Calculated properties

Crystal & Symmetry & Functional & Result \\
\hline
Li₃AsSe₄ & P4̄3m, no. 215 & DFT (r2SCAN) & unit cell volume 190.6 Å³; number of formula units Z 1; volume per atom 23.83 Å³ \\
Au₄BiPb intermetallic & F4̄3m, no. 216 & DFT-PBEsol & unit cell volume 502.6 Å³; number of formula units Z 4 \\
CsPdO6I & P312 & MACE-MPA-0 (machine-learned potential) & unit cell volume (Z = 1) 166.2 Å³ \\
orthorhombic antimony(III) oxide & Pccn, no. 56 & DFT (LDA) & unit cell volume (Z = 4) 318.4 Å³ \\
rubidium manganese tungsten oxide Rb₆MnW₂O₁₂ & C2/m, no. 12 & r2SCAN+U & unit cell volume (84 atoms) 1670 Å³ \\
MgCu₂SiSe₃S & Cm, no. 8 & r2SCAN+rVV10 & unit cell volume 332.2 Å³; number of atoms in the cell 16 \\
yttrium gold oxide YAuO₂ & P2/c, no. 13 & DFT (r2SCAN) & unit cell volume 127.4 Å³; number of formula units Z 2; volume per atom 15.93 Å³ \\
2×2×2 charge-density-wave titanium diselenide & - & rev-vdW-DF2 & unit cell volume (Z = 8) 513.5 Å³ \\
Pt2BiSb & P-6m2 & rev-vdW-DF2 & unit cell volume 89.04 Å³; number of formula units Z 1 \\
WTiS₃Te & P3m1, no. 156 & PBE+D3(BJ) & unit cell volume (6 atoms) 115.5 Å³; volume per atom 19.24 Å³ \\
AuInAg₂ intermetallic & P4/mmm, no. 123 & DFT-PBEsol & unit cell volume 72.30 Å³; number of formula units Z 1 \\
NiPd₂Sn intermetallic & P4/mmm, no. 123 & DFT-PBEsol & unit cell volume (Z = 1) 58.78 Å³ \\
ordered W₀.₄Mo₀.₆Se₂ & Cm, no. 8 & rVV10 & unit cell volume (30 atoms) 640.1 Å³ \\
NaMg intermetallic & Pmmn, no. 59 & DFT-PBEsol & unit cell volume 108.6 Å³; number of atoms in the cell 4; volume per atom 27.14 Å³ \\
Cd5I8 & P2/m & r2SCAN+rVV10 & unit cell volume (13 atoms) 489.4 Å³; volume per atom 37.65 Å³ \\
potassium magnesium plutonium oxide K₄MgPu₃O₁₂ & Im3̄m, no. 229 & DFT (r2SCAN) & unit cell volume (40 atoms) 586.4 Å³ \\
Cu₂Ag₄Fr₂TeS₃ & Cm, no. 8 & DFT (r2SCAN) & unit cell volume 790.1 Å³; number of formula units Z 2; volume per atom 32.92 Å³ \\
kieserite-type MgSeO4·H2O & C2/c & DFT-PBEsol & unit cell volume 387.0 Å³; number of atoms in the cell 36 \\
barium tantalum oxide Ba₄Ta₂O₉ & P321, no. 150 & DFT (r2SCAN) & unit cell volume (Z = 3) 778.9 Å³; volume per atom 17.31 Å³ \\
manganese scandium titanium oxide MnSc₂TiO₆ & P2₁/c, no. 14 & r2SCAN+U & unit cell volume 217.0 Å³; number of formula units Z 2; volume per atom 10.85 Å³ \\
LiScS2 & R-3m & PET-OMat-S+D3(BJ) (machine-learned potential) & unit cell volume (hexagonal axes) 204.2 Å³; number of formula units Z 3 \\
L21 GaTiCo₂ & - & DFT (r2SCAN) & unit cell volume (16 atoms) 196.8 Å³ \\
In₂BSb₃ & P3m1, no. 156 & DFT (LDA) & unit cell volume (Z = 2) 332.1 Å³; volume per atom 27.67 Å³ \\
W₃Ta₃C₂N & P3, no. 143 & SevenNet-l3i5 (machine-learned potential) & unit cell volume 117.8 Å³; number of atoms in the cell 9 \\
glaserite-type Cr₂NaK₃O₈ & - & PET-OMAD-S (machine-learned potential) & unit cell volume 219.4 Å³; number of formula units Z 1; volume per atom 15.67 Å³ \\
HSiBO₃ & R3, no. 146 & DFT (r2SCAN) & unit cell volume (hexagonal axes) 1513 Å³; number of formula units Z 9; volume per atom 28.01 Å³ \\
hafnium tungsten titanium oxide HfW₂TiO₈ & Cmmm, no. 65 & DFT (r2SCAN) & unit cell volume 272.5 Å³; number of formula units Z 2; volume per atom 11.35 Å³ \\
C₅H₅Br₃GaN & P2₁/c, no. 14 & PET-MAD-S 1.6+D3(BJ) (machine-learned potential) & unit cell volume 978.6 Å³; number of formula units Z 4 \\
erbium iron germanide ErFe₄Ge₂ & Pnnm, no. 58 & DFT (r2SCAN) & unit cell volume (Z = 2) 207.6 Å³ \\
ScTi2InN & P4/mmm & DFT (r2SCAN) & unit cell volume (5 atoms) 78.30 Å³ \\
TiLi₂GeO₅ & P4/nmm, no. 129 & revPBE+D3 & unit cell volume 193.7 Å³; number of formula units Z 2 \\
calcium vanadium oxide CaV₃O₈ & P2₁/m, no. 11 & r2SCAN+U & unit cell volume 298.8 Å³; number of atoms in the cell 24 \\